Simulation summary

formula; symmetry; theory; remark; total spin moment [μB per formula unit]
LuFeC2; P4/nmm; PBEsol+SOC; "doubtful: the result may owe much to the strain of another method's geometry; another spin order may be lower"; 1.43
Ba2BiO3I; P1; r²SCANh; -; 0.00
monoclinic LiGd2RuO6 (lithium gadolinium ruthenium oxide); P21/c, #14; PBE+U; -; 0.00
orthorhombic intermetallic Pt5PdCo6; Immm, #71; GGA-PBEsol; another spin order may be lower; 13.36
tetragonal intermetallic IrPt4Ni3; I4/mmm, #139; AM05; -; 2.22
Th2InAs; P4/mmm; r2SCAN meta-GGA; -; 0.00
tetragonal Cu3SiSe4; I-42m, #121; r2SCAN meta-GGA; -; 0.00
orthorhombic RbKVO3 (rubidium potassium vanadium oxide); Cmcm, #63; PBE+U; -; 1.00
RbBr2F; P4/nmm; r2SCAN meta-GGA; -; 0.00
rhombohedral LuFe2O4 (lutetium iron oxide); R-3m, #166; RPBE; in its own antiferromagnetic order; 0.00
orthorhombic Zn2PN3; Cmc21, #36; r2SCAN meta-GGA; -; 0.00
hexagonal Ti2CdN (titanium cadmium nitride); P63/mmc, #194; r2SCAN meta-GGA; -; 0.00
monoclinic intermetallic NiFe; C2/m, #12; GGA-PBE; -; 3.16
monoclinic Ti8BiSb2 (titanium bismuth antimonide); C2/m, #12; r2SCAN meta-GGA; -; 0.00
CeMgNi4; F-43m; r2SCAN meta-GGA; -; 0.00
Gd2Po4O11; C2/c; r2SCAN meta-GGA; the magnetic order is undecided; 0.00
tetragonal Zn2GeSe4; I-42m, #121; r²SCAN+rVV10; -; 0.00
triclinic Pd15OsSe32 (palladium osmium selenide); P-1, #2; r2SCAN meta-GGA; -; 0.00
cubic CrS2 (chromium sulfide); Pa-3, #205; GGA-PBEsol; -; 2.04
tetragonal Pr2Co2B2Cl; I4/mmm, #139; r2SCAN meta-GGA; 4f moments left out; 0.00
tetragonal intermetallic Ni12In3Sn; P4/mmm, #123; HSEsol; another spin order may be lower; 5.74
hexagonal LaNi3B2 (lanthanum nickel boride); P6/mmm, #191; r2SCAN meta-GGA; -; 0.00
orthorhombic LaCu2NiFe4O12; Immm, #71; r²SCAN+U; -; 0.00
zinc-blende CdTe; F-43m, #216; HSE06+D3; -; 0.00